Calculated properties

Within r2SCAN+rVV10, Ba5Sb2AsO (space group Cmc21) is found to have an electron effective mass of 2.40 electron masses.
Within r2SCAN, the Pd-Cu-Al compound Pd2CuAl (space group I4/mmm) is found to have a formation energy of -0.6 eV per atom.
the Y-Ni-Al compound Y3Ni4Al2 (space group C2/m) was studied in r2SCAN, where its plasma frequency equals 3.58 eV, its rms Fermi velocity equals 3.85 ×10⁵ m/s, its resistivity times mean free path equals 16.0 ×10⁻¹⁶ Ω m², its lowest plasma frequency equals 2.59 eV, its highest plasma frequency equals 4.67 eV and its resistivity times mean free path along best axis equals 10.3 ×10⁻¹⁶ Ω m².
Within HSE06 fit to orders, Monte Carlo, GdFeO3-type lanthanum titanium trioxide (transition: Néel) is found to have a Néel temperature by the fit to orders in HSE06 of 14 K. As measured, it has a Néel temperature of 146 K (perovskite, most stoichiometric samples).
Cs3NaIn2Br6 (cesium sodium indium bromide) (space group C2/m) was studied in HSE06, where its calculated least direct gap equals 3.43 eV and its calculated band gap with spin-orbit coupling equals 3.39 eV.
PaH2Te (space group Pmmn) was studied in r2SCAN, where its formation energy equals -0.8 eV per atom.
Within r2SCAN, Y2ZnS4 (space group Fd-3m) is found to have an energy above hull of 59 meV/atom, a cohesive energy of 5.02 eV/atom and a density of 3.73 g/cm³.
FePt2Au (space group R-3m) was studied in r2SCAN, where its elastic constant (C11) equals 312 GPa, its elastic constant (C12) equals 155 GPa, its elastic constant (C13) equals 150 GPa, its elastic constant (C33) equals 258 GPa, its elastic constant (C44) equals 30.9 GPa and its elastic constant (C14) equals 10.3 GPa.